Computed values

Calculations on Ir3Fe3Ni in Cmcm, orthorhombic with GGA-PBEsol yield a conventional cell volume of 343.3 Å³ and a number of atoms in the cell of 28.

With r2SCAN meta-GGA, we obtain for ZrTiCuGa in F-43m, cubic a conventional cell volume (Z = 4) of 265.8 Å³.